r2SCAN with spin–orbit coupling predicts that CoRh2Pt3 (space group P21/m) has a spin contribution to the magnetization of 0.65 T.